Compound, Symmetry, System, Theory, Remark, Result
CuGaI4, I-4, electrons, r²SCAN + spin-orbit coupling, -, "Seebeck coefficient (1e+18 cm⁻³ doping, 900 K) -716 μV/K; Seebeck coefficient (1e+19 cm⁻³ doping, 900 K) -518 μV/K; Seebeck coefficient (1e+20 cm⁻³ doping, 900 K) -323 μV/K; Seebeck coefficient (1e+21 cm⁻³ doping, 900 K) -140 μV/K"
C10H10AuClN2S2, C2/c, -, r²SCAN+rVV10 shifted to the HSE06 gap, -, direct optical absorption onset E_onset at 1 μm⁻¹ 3.21 eV; calculated onset energy in excess of the band gap Eg 0.12 eV; direct optical absorption onset E_onset at 10 μm⁻¹ 3.23 eV; absorption coefficient at 589 nm from direct transitions 0.00 per μm; ideal PCE at 0.5 μm absorber thickness (direct transitions only) 2.6 %
Ga12NbMg6, R-3, -, DFT (r2SCAN), -, Nb-4d N(EF) per eV per Nb atom 1.79; Ga-4s N(EF) per eV per Ga atom 0.10; Ga-4p N(EF) per eV per Ga atom 0.34
Ni7La3Si4, C2/m, -, DFT (r2SCAN), -, DOS at EF 0.75 per eV per atom
Rb2S, Pnma, -, r²SCAN and r²SCAN+rVV10, -, maximum polar-mode LO frequency ωLO 229 1/cm
CaMgSb, I4/mmm, -2% uniaxial strain along [001], DFT (r2SCAN), -, a 4.475 Å; unit-cell edge length c 15.81 Å; theoretical density 3.904 g/cm³; mean NN distance 3.098 Å; shortest Sb nearest-neighbour distance 3.062 Å; d_max from Sb to its first coordination shell 3.213 Å
Ni6PdPt2Co3, Pmm2, -, hybrid DFT (HSE06), doubtful: it includes the strain energy of another functional's geometry, formation energy per atom -0.2 eV atom⁻¹
MoLaO4 (010) surface, C2/c, "top layer 2 O, then La, from the bulk band edges", hybrid DFT (HSE06), -, surface electron affinity 3.8 eV
BaMg2RhZn, P4/mmm, -, DFT (r2SCAN), -, average Bader volume of Ba 30.8 Å^3; average Bader volume of Mg 11.8 Å^3; average Bader volume of Rh 47.8 Å^3; average Bader volume of Zn 24.7 Å^3
C14H18O4, P21, -, r²SCAN+rVV10, -, energy above hull (E_hull) 200 meV per atom; cohesive energy 4.73 eV atom⁻¹; theoretical density 1.35 g/cm³
cubic Li2O(111) on cubic CaF2(111), -, -, r²SCAN+rVV10, -, work of separation 0.312 J m-2; shortest distance across the interface 2.10 Å; interface dipole 0.0130 eV
C8H7BrO2, P-1, -, r²SCAN+D3(BJ), -, minimum optical phonon frequency ω_min at the Γ point (imaginary modes negative) 41.20 1/cm
GaCr2TiC2, P63/mmc, -, DFT (r2SCAN), -, theoretical density 5.99 g/cm³; energy relative to competing phases -40 meV per atom; cohesive energy 5.39 eV atom⁻¹; DOS(EF) 0.19 per eV per atom
Na3SbS3, P213, -, DFT (r2SCAN), -, max. phonon frequency 356 1/cm; highest zone-center longitudinal optical phonon frequency 355 1/cm; phonon band centre 156 1/cm; Debye temperature from the mean lattice vibrational frequency 300 K; width of the largest phonon bandgap 71 1/cm; zero-point energy 29.1 meV per atom
Cu3PSe2S2, Pmn21, conduction electrons, HSE06 + spin-orbit coupling, -, "Seebeck coefficient (1e+18 cm⁻³ doping, 900 K) -717 μV/K; Seebeck coefficient (1e+19 cm⁻³ doping, 900 K) -519 μV/K; Seebeck coefficient (1e+20 cm⁻³ doping, 900 K) -322 μV/K; Seebeck coefficient (1e+21 cm⁻³ doping, 900 K) -136 μV/K"
Sr2AlNbO6, Fm-3m, "+3% biaxial strain in the (001) plane, other dimensions held", LMBJ, doubtful, hole effective mass (harmonic mean over directions) 1.425 m_0
SnZnAg2Te4, I-4, -, r²SCAN+rVV10, -, average Bader volume of Ag 25.2 Å^3; average Bader volume of Zn 17.1 Å^3; average Bader volume of Sn 26.3 Å^3; average Bader volume of Te 39.7 Å^3
Li3LuBr6, C2, -, r²SCAN+rVV10, -, distance between the nearest lithium and bromine atoms 2.69 Å; distance between the nearest lutetium and bromine atoms 2.73 Å
IrPt3, P4/nmm, -, DFT (r2SCAN), -, Ir-5d N(EF) per eV per Ir atom 1.17; Pt-5d N(EF) per eV per Pt atom 1.45
La4Ba3O9, R3, holes, r²SCAN + spin-orbit coupling, -, "Seebeck coefficient (1e+18 cm⁻³ doping, 600 K) 760 μV/K; Seebeck coefficient (1e+19 cm⁻³ doping, 600 K) 562 μV/K; Seebeck coefficient (1e+20 cm⁻³ doping, 600 K) 364 μV/K; Seebeck coefficient (1e+21 cm⁻³ doping, 600 K) 170 μV/K"
CeMnAl2, Cmcm, -, DFT (r2SCAN), -, distance between the nearest cerium and manganese atoms 2.08 Å; distance between the nearest manganese and aluminum atoms 2.63 Å
β-Si3N4, -, oxygen-on-nitrogen substitution, DFT (r2SCAN), the host may rearrange around O_N(-1); the host may rearrange around O_N(-3); some electrons of O_N(-3) may be the host's own, transition level (-/3-) above Ev 4.53 eV
Ga2BaSiS6, P1, -, DFT (r2SCAN), -, average Bader volume of Ba 28.4 Å^3; average Bader volume of Ga 12.3 Å^3; average Bader volume of Si 5.6 Å^3; average Bader volume of S 29.0 Å^3
HgMg2Te3, Cc, -, HSE06 + spin-orbit coupling, -, "σ/τ (undoped, best-conducting axis, 900 K) 6.8e-05 ×10¹⁸ per Ω m s; relaxation-time-normalized conductivity at 900 K (undoped, second-highest principal value) 5.9e-05 ×10¹⁸ per Ω m s; σ3/τ (undoped, 900 K) 5.7e-05 ×10¹⁸ per Ω m s"